Simulation summary

FeCrO3 [R-3, No. 148] by r²SCAN+U -> vibrational free energy at 50 K 73 meV/atom, vibrational free energy at 100 K 72 meV/atom, vibrational free energy at 200 K 67 meV/atom, vibrational free energy at 298 K 54 meV/atom, vibrational free energy at 600 K -19 meV/atom, vibrational free energy at 1000 K -170 meV/atom
Mg2CdTe3 [Cc, No. 9] by r²SCAN+rVV10 -> vibrational free energy at 50 K 25 meV/atom, vibrational free energy at 100 K 18 meV/atom, vibrational free energy at 298 K -46 meV/atom, vibrational free energy at 600 K -204 meV/atom, vibrational free energy at 1000 K -473 meV/atom